DFT results

Compound	Symmetry	Method	Result
Cs2Sn2O3	Pmmn	r2SCAN	cell volume V (14 atoms) 368.9 Å³; volume per atom 26.35 Å³
Cu₂HgGeSe₃S	Cm, no. 8	HSE06	cell volume V 361.4 Å³; number of atoms in the cell 16; volume per atom 22.59 Å³
Ag2ZnSiSSe3	Cm	HSE06	cell volume V 376.6 Å³; number of formula units Z 2
LaSeBr	Pnma, no. 62	HSE06	cell volume V (12 atoms) 331.1 Å³
Fe₂Pt₃PdNi₂	Pmm2, no. 25	EAM (force field)	cell volume V (Z = 1) 102.3 Å³
ZrTiNi2Sn2	R3m	r2SCAN	cell volume V (hexagonal axes, 18 atoms) 326.3 Å³
In₉Sb₈N	P1, no. 1	r2SCAN	cell volume V 1743 Å³; number of formula units Z 3
FeSi-type PtGa	-	PBE	cell volume V (8 atoms) 122.9 Å³